With r²SCAN, we obtain for TiAu3Al2 (space group P63/mmc) an electrons per atom (filled shells, Ti 3d) of 2.9, a band centre from the Fermi level (filled shells, Ti 3d) of -1.56 eV, an electrons per atom (filled shells, Au 5d) of 9.6, a band centre from the Fermi level (filled shells, Au 5d) of -5.69 eV, an electrons per atom (filled shells, Al 3p) of 2.5 and a band centre from the Fermi level (filled shells, Al 3p) of -4.19 eV.

Calculations on orthorhombic SiH₃Br (space group Cmc2₁, orthorhombic) (under an applied pressure of 4 GPa) with HSE06+D3 yield a lowest optical phonon at the zone centre (negative if imaginary) of 56.64 cm⁻¹.

Calculations on triclinic C₂₀H₂₂Cl₂N₂O₆PdS₂ (space group P1̄, triclinic) with r²SCAN+rVV10 yield a volume of 10.4 Å³/atom.

Calculations on tetragonal Ca₂Sc₂Sb₂O (space group I4/mmm, tetragonal) with r²SCAN yield a bulk modulus of 67 GPa.

Calculations on the 119Sn Mössbauer spectrum of rhombohedral Mg₂Au₄InSn (space group R3̄m, rhombohedral) with r²SCAN yield an isomer shift against CaSnO3 or SnO2 (Sn) of 2.24 mm/s, a quadrupole splitting (Sn) of -0.08 mm/s, a field gradient Vzz (Sn) of 0.98 ×10²¹ V/m² and a field gradient's asymmetry (Sn) of 0.00.

With r²SCAN, we obtain for cubic Mn₃Ni₂₀P₆ (space group Fm3̄m, cubic) a highest phonon frequency of 465 cm-1, a mean phonon frequency of 227 cm-1, a Debye temperature of the mean phonon frequency of 435 K, a widest phonon gap of 86 cm-1, a zero point energy of 42.1 meV/atom and an isochoric specific heat at 298 K of 0.422 J/(g K).

Calculations on Cu2InGaTe2Se2 (space group P1) with r²SCAN+D4 yield a volume of 25.5 Å³/atom.

Calculations on rhombohedral In₂PSb (space group R3m, rhombohedral) (lattice parameters set to In₂AsSb values) with PBEsol yield a lowest optical phonon at the zone centre (negative if imaginary) of 30.59 cm⁻¹.